[PET-OMAD-S (machine-learned potential)] W4Ti (R-3m): unit cell volume (hexagonal axes, Z = 3) = 234.1 Å³
[WC] CO2 (P6322): unit cell volume = 105.8 Å³, number of atoms in the cell = 12, volume per atom = 8.820 Å³
[MACE-MPA-0 (machine-learned potential)] NdAlGe2 (P-3m1): unit cell volume (8 atoms) = 179.8 Å³, volume per atom = 22.48 Å³
[r2SCAN+rVV10] C6H15N3O9 (P21): unit cell volume = 523.4 Å³, number of formula units Z = 2